{"formula": "melilite-type Be2GeO7Pr2", "xc": "r²SCAN", "Tr(ε_∞)/3": 3.60, "⟨ε_static⟩": 11.2, "mean polar phonon frequency [meV]": 68, "mean energy of the phonon modes ⟨E_ph⟩ [meV]": 53}
{"formula": "Ag3In(PO4)2", "sg": "C2/m", "xc": "r²SCAN", "Tr(ε_∞)/3": 3.62}
{"formula": "Ag2In2Se3Te", "sg": "C2", "xc": "r²SCAN", "Tr(ε_∞)/3": 8.80, "⟨ε_static⟩": 11.7, "mean polar phonon frequency [meV]": 23, "mean energy of the phonon modes ⟨E_ph⟩ [meV]": 15}
{"formula": "CuMgP", "sg": "Pnma", "xc": "r²SCAN", "Tr(ε_∞)/3": 13.34}